| crystal | space group | system | functional | remark | result |
|---|---|---|---|---|---|
| monoclinic K3 Pu2 S6 Y1 | C2/m | - | r2SCAN+rVV10 | - | electron effective mass along the b axis 14 m_e |
| A15 Nb3Au (110) surface | - | terminated by Nb over Nb and Nb | r2SCAN | - | electron work function 3.6 eV |
| monoclinic Br1 Ga1 I2 | C2/m | - | LDA | - | lowest Γ-point phonon frequency excluding acoustic modes (imaginary reported as negative) 28.06 cm⁻¹ |
| In2Al3P5 | I-4m2 | - | PBEsol | - | ε_s 12 |
| CsPdUS3 | Cmcm | - | r2SCAN+rVV10 | - | spacing between the uppermost valence band and the next one of like spin 0.00 eV |
| orthorhombic Ga1 La1 Sc1 | Cmcm | - | r2SCAN | - | La-5d N(E_F) per eV per La atom 0.60; La-4f N(E_F) per eV per La atom 0.059; Sc-3d N(E_F) per eV per Sc atom 0.49; Ga-4s N(E_F) per eV per Ga atom 0.009; Ga-4p N(E_F) per eV per Ga atom 0.42 |
| rhombohedral S2 Sb2 Se1 | R-3m | - | r2SCAN+rVV10 | doubtful | orientationally averaged effective hole mass (harmonic average) 0.816 m_e |
| glassy Nb2O5-TiO2-Ga2O3 (molar ratio 45.7:42.5:11.8) | - | - | r2SCAN+rVV10 | a learned potential made the glass | site-averaged Ga Born charge 3.47 e; site-averaged Nb Born charge 6.12 e; site-averaged O Born charge -2.47 e; site-averaged Ti Born charge 5.16 e |
| monoclinic C2H2KN9 | P21/c | - | HSE06 | - | computed VBM–CBM gap 4.9 eV |
| trigonal Ca1 O9 Ra3 Ta2 | P-3m1 | - | r2SCAN shifted to the HSE06 gap | - | n_∞ 2.03; optical permittivity ε_opt 4.12; 589 nm refractive index 2.07; birefringence Δn at long wavelengths 0.020; birefringence Δn at 589 nm 0.022; Abbe's number 37 |
| triclinic Fe2 Ge1 O5 (011) surface | P-1 | terminated by O over O and Fe, from the bulk band edges | r2SCAN+U | - | surface ionization potential 7.5 eV |
| hexagonal Mn2 N1 | P63/mmc | +1.2% (0001) biaxial strain | HSE06 | - | lowest Γ-point phonon frequency excluding acoustic modes (imaginary reported as negative) 167.9 cm⁻¹ |